Computed values

1. a-As27Te29Se17S27 (at.%): r²SCAN+rVV10 (remark: a learned potential made the glass; this method failed its lab check; its conductivities tend to be low) κ_AF(600 K) 0.137 W/(m·K)
2. La2Y6Sc [P-6m2]: r2SCAN Y–Y nearest-neighbor distance 3.39 angstrom, NN Y–Sc separation 3.42 angstrom, NN La–Y separation 3.62 angstrom
3. Y2ScPtAu2In3 [Amm2]: r2SCAN elastic tensor component C11 108 GPa, elastic tensor component C12 88.4 GPa, elastic tensor component C13 89.3 GPa, elastic tensor component C22 164 GPa, elastic tensor component C23 66.5 GPa, elastic tensor component C33 171 GPa
4. CaAgGe2, (010)-oriented slab, ca. 8 Å thick, in the ordered crystal's own setting: LDA theoretical band gap E_g 0.00 eV
5. Hf3ZrPt12 [P4/mmm]: r2SCAN Hf 5d projected DOS at the Fermi level (states/eV per Hf atom) 0.029, Zr 4d projected DOS at the Fermi level (states/eV per Zr atom) 0.035, Pt 5d projected DOS at the Fermi level (states/eV per Pt atom) 0.018
6. SrNi2Ge2 [P4/nmm]: r2SCAN real part of the dielectric constant at a wavelength of 633 nm -7.0, imaginary part of the relative permittivity at 633 nm 10
7. Magnéli phase V5O9: r²SCAN+U reflectance at 450 nm 16 %, reflectance at 550 nm 14 %, reflectance at 633 nm 20 %, reflectance at 650 nm 21 %
8. Sc4As3Se [R-3m]: r2SCAN bulk elastic modulus 89 GPa
9. Zn2NBr [Pna2_1]: r2SCAN net magnetic moment μ 0.00 μB/atom
10. AgIn2F7 [R-3m]: r2SCAN band gap pressure coefficient -34.4 meV/GPa, theoretical hydrostatic deformation potential of the gap (dE_g/dlnV) 3.18 eV, theoretical hydrostatic deformation potential of the lowest direct gap (dE/d ln V) 3.17 eV, inverse volume compressibility 92.4 GPa
11. K2Na2P4O12·2H2O [P-1]: r2SCAN formation energy relative to the convex hull 21 meV per atom, E_coh 4.67 eV/atom, crystal density 2.37 g/cm^3
12. WPd4Ag [Pmmm]: r2SCAN mean net atomic charge of W from Bader analysis 0.97 e, mean net atomic charge of Pd from Bader analysis -0.27 e, mean net atomic charge of Ag from Bader analysis 0.10 e
13. Pb6SiO8 [F-43m]: r2SCAN average electron effective mass 0.46 m₀
14. CoCm2(SO4)2(TeO3)2 [P-1]: r²SCAN+U mean net atomic charge of Co from Bader analysis 1.45 e, average Bader charge of Cm 2.27 e, mean net atomic charge of Te from Bader analysis 2.40 e, mean net atomic charge of S from Bader analysis 4.09 e, mean net atomic charge of O from Bader analysis -1.35 e
15. Sc6TeO12 [R-3], Sc_i: r²SCAN with HSE06 band edges (remark: further charges may be stable) (3+/+) charge transition level above the VBM 3.39 eV, (3+/+) charge transition level below the CBM 2.01 eV
16. La6Al2GeS14 [P3], conduction electrons: r²SCAN with spin–orbit coupling S (300 K, doping 1e+18 cm⁻³) -677 uV/K, S (300 K, doping 1e+19 cm⁻³) -479 uV/K, S (300 K, doping 1e+20 cm⁻³) -280 uV/K, S (300 K, doping 1e+21 cm⁻³) -82 uV/K
17. BaDy2CuO5 [Pnma]: HSEsol (remark: in its own antiferromagnetic order; 4f moments left out) net magnetic moment μ 0.00 μB/atom
18. KTmHgS3 [Cmcm]: r²SCAN+rVV10 E_form -1.48 eV/atom
19. Sc2S [P6_3/mmc], (10-10)-oriented surface, 11.9 Å thick film: r2SCAN average nearest-neighbor distance ⟨d_NN⟩ 2.576 angstrom, z_max − z_min of the slab's atomic positions 10.44 angstrom, shortest interatomic distance d_min 2.490 angstrom
20. Nb2O5(100)/CdAs2(110) heterojunction: r²SCAN+rVV10 with HSE06 band edges ΔE_v (Nb2O5 relative to CdAs2) -3.93 eV, ΔE_c (Nb2O5 relative to CdAs2) -0.734 eV
21. Ga0.5In0.5Sb/Al0.9375In0.0625Sb heterojunction, (001) orientation, at the in-plane lattice constant of GaSb: HSE06 with spin–orbit coupling ΔE_c (Al0.9375In0.0625Sb relative to Ga0.5In0.5Sb) 0.542 eV, ΔE_v (Ga0.5In0.5Sb relative to Al0.9375In0.0625Sb) 0.533 eV, theoretical band gap of Ga0.5In0.5Sb 0.328 eV, theoretical band gap of Al0.9375In0.0625Sb 1.40 eV
22. Na2MnSe2 [Ibam]: r²SCAN+rVV10 volume per atom 23.5 Å3/atom
23. Hf2GeSi [P2_1/m]: r2SCAN volume per atom 17.4 Å3/atom
24. silver (Ag) [Fm-3m], (100)-oriented surface: r2SCAN surface energy σ 1.01 J m-2; vs expt.: Ag (Fm-3m): mean surface energy 1.14 J/m²